With r2SCAN+U, we obtain for the thallium calcium cobalt fluoride Tl2CaCoF6 [R-3m] a cell volume (hexagonal axes) of 471.3 Å³ and a number of formula units Z of 3.
Calculations on the tantalum niobium tin carbide TaNb2SnC2 [P63/mmc] with r2SCAN yield a volume of the unit cell (12 atoms) of 169.6 Å³.
With r2SCAN, we obtain for the indium gallium nitride In3GaN4 [R3m] a unit cell volume (hexagonal axes) of 349.0 Å³ and a number of formula units Z of 3.
With r2SCAN, we obtain for RuIn2 [P4/mmm] a volume of the unit cell (3 atoms) of 63.15 Å³.
With r2SCAN+rVV10, we obtain for Tl3TaS2 [P-6m2] a unit cell volume (12 atoms) of 288.4 Å³.
Calculations on BAlP2 [R3m] with PET-MAD-S 1.6 (machine-learned potential) yield a cell volume V (hexagonal axes, 12 atoms) of 191.0 Å³.
With r2SCAN, we obtain for the magnesium manganese sulfide Mg3MnS4 [P2/c] a unit cell volume of 281.6 Å³ and a number of atoms in the cell of 16.
Calculations on SiPb [I-4m2] with PBEsol yield a conventional cell volume of 93.25 Å³ and a number of formula units Z of 2.
Calculations on the scandium germanide Sc2Ge [P4/nmm] with r2SCAN yield a conventional cell volume of 123.7 Å³ and a number of atoms in the cell of 6.
With BEEF-vdW, we obtain for the indium tungsten bromide In2WBr6 [Fm-3m] a cell volume V (36 atoms) of 1193 Å³.
Calculations on half-Heusler SnPtMn with SevenNet-l3i5 (machine-learned potential) yield a volume of the unit cell (12 atoms) of 240.7 Å³ and a volume per atom of 20.06 Å³.
Calculations on Sr3Mg7Sn4 [C2/m] with r2SCAN+rVV10 yield a volume of the unit cell (Z = 2) of 759.6 Å³.
Calculations on Y4Ca2Te5Cl2 [R-3m] with r2SCAN+rVV10 yield a volume of the conventional unit cell (hexagonal axes) of 1115 Å³, a number of formula units Z of 3 and a volume per atom of 28.60 Å³.
With PW91, we obtain for TaNi6GeSi [P-6] a unit-cell volume of 110.6 Å³ and a number of formula units Z of 1.
Calculations on the scandium ruthenium cobalt carbide ScRuCo2C [P4/mmm] with PBEsol yield a volume of the unit cell (5 atoms) of 57.57 Å³ and a volume per atom of 11.51 Å³.
With PET-OMAD-S (machine-learned potential), we obtain for the palladium sulfide Pd2S3 [R-3] a unit cell volume (hexagonal axes) of 535.6 Å³, a number of formula units Z of 6 and a volume per atom of 17.85 Å³.
With r2SCAN, we obtain for the silver scandium selenide AgScSe2 [Cm] a volume of the unit cell (Z = 4) of 351.4 Å³ and a volume per atom of 21.96 Å³.
With CHGNet 0.3.0 (machine-learned potential), we obtain for wurtzite CdTe a unit-cell volume (4 atoms) of 146.2 Å³ and a volume per atom of 36.55 Å³.
Calculations on In5P2As2Sb [Imm2] with r2SCAN yield a volume of the conventional unit cell of 571.3 Å³, a number of atoms in the cell of 20 and a volume per atom of 28.57 Å³.
Calculations on the potassium copper oxide K3CuO2 [Ibam] with r2SCAN+U yield a unit cell volume of 472.8 Å³, a number of atoms in the cell of 24 and a volume per atom of 19.70 Å³.
Calculations on the Ti-Ta compound TiTa2 [Fd-3m] with MACE-MPA-0 (machine-learned potential) yield a unit cell volume of 461.8 Å³, a number of atoms in the cell of 24 and a volume per atom of 19.24 Å³.
With PBEsol, we obtain for Zr2HgAl [P4/mmm] a unit cell volume (Z = 1) of 78.25 Å³.
With vdW-DF3-opt2, we obtain for B2 IrAl [Pm-3m] a volume of the conventional unit cell (2 atoms) of 27.04 Å³.
Calculations on the sodium indium titanium fluoride NaInTiF6 [P312] with PBEsol yield a volume of the unit cell of 152.1 Å³ and a number of atoms in the cell of 9.
Calculations on the Mo-Mn-Ni compound MoMnNi6 [P-6m2] with PBEsol yield a conventional cell volume (Z = 1) of 89.16 Å³.
Calculations on ordered BiI0.5Br0.5 [Cm] with PBE+D3(BJ) yield a cell volume of 1186 Å³ and a number of atoms in the cell of 32.
Calculations on MgSnCSe [R3m] with LDA yield a volume of the unit cell (hexagonal axes) of 257.5 Å³, a number of formula units Z of 3 and a volume per atom of 21.46 Å³.
Calculations on the nickel oxide Ni9O10 [P-1] with r2SCAN yield a cell volume of 175.9 Å³, a number of formula units Z of 1 and a volume per atom of 9.260 Å³.
Calculations on the Nb-W-Mo compound Nb3WMo6 [Amm2] with r2SCAN yield a unit cell volume of 325.6 Å³ and a number of atoms in the cell of 20.
With PBEsol, we obtain for Cd4SeTe3 [Pm] a unit cell volume of 260.7 Å³ and a number of formula units Z of 1.
Calculations on Zn4Cd2S5Se [R3m] with r2SCAN+D3(BJ) yield a cell volume V (hexagonal axes) of 777.6 Å³ and a number of atoms in the cell of 36.
With r2SCAN, we obtain for NiPd [R-3m] a volume of the unit cell (hexagonal axes, 6 atoms) of 78.84 Å³ and a volume per atom of 13.14 Å³.